* Ta2ZnAl in Amm2: DFT-LDA computed bandgap energy 0.00 eV
* monoclinic RbCN: G0W0+BSE lowest direct exciton binding energy 3.114 eV, EX (lowest bright state) 6.300 eV, real part of the complex refractive index at 589 nm with excitonic effects 1.470
* Zr8O15 in Pmm2: r2SCAN meta-GGA magnetization M 0.00 μ_B/atom
* CaLaCo4P4 in P4/mmm, #123, neutral antisite La on the Co sublattice, 40-atom cell, from the pure elements: DFT (PBEsol) defect formation enthalpy ΔHf 4.02 eV
* AgBS2 in P21, #4: r2SCAN meta-GGA Fröhlich coupling constant α for electrons 1.75, Eb (electron polaron) 46 meV, polaronic electron mass 2.9 m0, hole–LO-phonon Fröhlich coupling αh 1.77, hole-polaron binding energy Eb 47 meV, m_pol (holes) 3.0 m0
* Sr5TaN4F2 in Amm2, #38: r2SCAN meta-GGA zz component of the Ta electric-field-gradient tensor in its principal axis system 1.05 ×10²¹ V/m², η of the EFG at Ta 0.60, magnitude of the Ta quadrupole coupling constant 80.3 MHz, highest ν_NQR(Ta) 16.6 MHz, zz component of the F electric-field-gradient tensor in its principal axis system -1.62 ×10²¹ V/m², η of the EFG at F 0.38
* orthorhombic LaRhO3, at 300 K: r2SCAN meta-GGA a-axis κph within one 100 nm crystallite 4.5 W/(m K), b-axis lattice thermal conductivity of a single 100 nm grain 4.1 W/(m K), intragranular κ_lat along the c axis (grain size 100 nm) 4.3 W/(m K)
* Mo2Si2C in P63/mmc, #194: PET-OMAD-S (machine-learned potential) bulk modulus 179 GPa
* LiYbAs in Pnma, #62, (100) surface plane, outermost layer Yb, subsurface Li: r2SCAN meta-GGA mean of the two principal surface stresses (tension positive) 0.7 N/m
* U2OsAl3 in P63/mmc, #194: r2SCAN meta-GGA magnetization M 0.95 μ_B/atom
* YNiSi in Pnma, #62: r2SCAN meta-GGA L* 73, CIELAB a* 2, CIELAB b* 5, chroma (C*ab) 6
* NbPd3 (101) deposited on FeNi3 (110): r2SCAN+rVV10 work per unit area to separate the interface into two free surfaces 5.16 J m⁻², shortest nearest-neighbor distance across the interface 2.36 Å, ΔΦ (NbPd3 relative to FeNi3) -0.840 eV
* CuAlSe2 (101) deposited on Y3Al5O12 (110): r2SCAN+rVV10 shortest nearest-neighbor distance across the interface 1.74 Å
* 1L WSSe (Se side down) on an Au (100) electrode: r2SCAN+rVV10 ideal work of separation (unrelaxed) 0.666 J m⁻², interlayer spacing at the contact 2.856 Å, work function Φ of the contact 5.171 eV, vacuum level (VL) shift due to the added sheet -0.016 eV
* Ga3GeCN3 in Pm, #6, at 1.5 GPa: r2SCAN meta-GGA d_max from N to its first coordination shell 1.976 Å, ΔV/V -0.762 %
* melt-quenched amorphous Fe73B8P19: r2SCAN meta-GGA (remark: a learned potential made the glass) mass density 6.983 g/cm3, mean coordination 11.899, mean nearest-neighbour bond distance 2.517 Å, formation energy per atom -0.104 eV/atom
* amorphous Si91Ca9 oxynitride with 12% N: r2SCAN+rVV10 (remark: a learned potential made the glass; the cells have voids; this method failed its lab check; its conductivities tend to be low) harmonic (Allen-Feldman) thermal conductivity at 600 K 1.11 W/(m K)
* InGa2Al2N5 in Imm2: r2SCAN meta-GGA lowest optical phonon frequency at Γ (imaginary shown as negative) 103.0 cm⁻¹, Tr(κL)/3 at room temperature 79.44 W/(m K), mean phonon thermal conductivity κph at room temperature, excluding phonon-isotope scattering 84.25 W/(m K)
* Cs2AgGaCl6 in Fm-3m, #225: r2SCAN+rVV10 shifted to the HSE06 gap direct contribution to the absorption coefficient at 589 nm 0.00 per μm, photovoltaic efficiency limit of a 0.5 μm film from direct optical transitions 5.7 %
* Cr2S3 in P21/m, #11, at 600 K: r2SCAN meta-GGA phonon frequency below which 50% of the heat is carried 77 cm⁻¹, phonon frequency below which 90% of the heat is carried 159 cm⁻¹
* glassy In11Ge19Se70: r2SCAN+rVV10 (remark: a learned potential made the glass) harmonic heat capacity at 100 K 0.212 kJ/(kg K), harmonic heat capacity at 150 K 0.252 kJ/(kg K), harmonic heat capacity at 200 K 0.272 kJ/(kg K), harmonic heat capacity at 250 K 0.283 kJ/(kg K), harmonic heat capacity at room temperature 0.289 kJ/(kg K), harmonic heat capacity at 400 K 0.296 kJ/(kg K)
* Au3GeSb2 in I4/mmm: r2SCAN meta-GGA atomic volume 22.2 Å³/atom
* SrCoCuGe2 in I-4m2, #119: r2SCAN meta-GGA bulk modulus 78 GPa
* C4H6Mn2O6 in P21/c, #14: r2SCAN+U+rVV10 band gap pressure coefficient -28.9 meV/GPa, computed volumetric deformation potential of the energy gap 1.15 eV, slope of ln(magnetic moment) vs. ln(volume) 0.03, B 39.9 GPa